{"compound": "Ag₁₁CrV₁₂F₇₂", "space_group": "C2/m", "method": "r2SCAN", "cell volume [Å³]": 2874, "number of formula units Z": 2, "volume per atom [Å³]": 14.97}
{"compound": "LiCa₂Pd₃", "space_group": "R3̄m", "method": "r2SCAN", "cell volume (hexagonal axes) [Å³]": 335.0, "number of formula units Z": 3}
{"compound": "Mo₃HfS₈", "space_group": "P6̄m2", "method": "LDA", "cell volume [Å³]": 212.1, "number of atoms in the cell": 12}
{"compound": "WCu₅", "space_group": "Amm2", "method": "PET-OMat-S (machine-learned potential)", "volume of the unit cell [Å³]": 152.4, "number of formula units Z": 2}
{"compound": "BaSrF₄", "space_group": "P4/mmm", "method": "r2SCAN", "cell volume [Å³]": 107.7, "number of formula units Z": 1, "volume per atom [Å³]": 17.95}
{"compound": "InGaSe₂", "space_group": "P6̄m2", "method": "rev-vdW-DF2", "cell volume [Å³]": 219.6, "number of atoms in the cell": 8}
{"compound": "Sr₂Ca₂AsS₂Cl", "space_group": "Imm2", "method": "WC", "conventional cell volume [Å³]": 416.3, "number of formula units Z": 2}
{"compound": "Rb₂Cu₃CoF₁₂", "space_group": "C2/m", "method": "r2SCAN+U", "unit cell volume [Å³]": 526.7, "number of atoms in the cell": 36}
{"compound": "MoVC₂", "space_group": "P3̄m1", "method": "LDA", "volume of the conventional unit cell (4 atoms) [Å³]": 38.15, "volume per atom [Å³]": 9.538}
{"compound": "AsSeBr", "space_group": "P2₁/m", "method": "HSE06+D3(BJ)", "unit cell volume [Å³]": 151.5, "number of atoms in the cell": 6}
{"compound": "Lu4Si9O3N14", "space_group": "Cm", "method": "r2SCAN", "volume of the unit cell [Å³]": 739.8, "number of formula units Z": 2}
{"compound": "Magnéli phase V₄O₇", "method": "r2SCAN+U", "conventional cell volume [Å³]": 223.3, "number of atoms in the cell": 22}
{"compound": "C30H28S2", "space_group": "P-1", "method": "r2SCAN+rVV10", "conventional cell volume (60 atoms) [Å³]": 573.0}
{"compound": "Zr2AuAg", "space_group": "P4/mmm", "method": "AM05", "unit cell volume (Z = 1) [Å³]": 76.07}
{"compound": "RbLaSn2S6", "space_group": "P4/mmm", "method": "PBEsol", "volume of the conventional unit cell [Å³]": 245.9, "number of formula units Z": 1, "volume per atom [Å³]": 24.59}
{"compound": "Ni₂B", "space_group": "I4/mcm", "method": "MACE-MPA-0 (a learned potential that was trained on PBE), at its own relaxed structure and not DFT's", "unit cell volume (Z = 4) [Å³]": 105.8, "volume per atom [Å³]": 8.820}